Computed values

With r2SCAN meta-GGA, we obtain for SnInAu6 (space group Cmmm) a unit-cell volume (Z = 2) of 307.9 Å³. With DFT (PBEsol), we obtain for BiLiK2 (space group Cmcm) a unit-cell volume (Z = 4) of 582.6 Å³.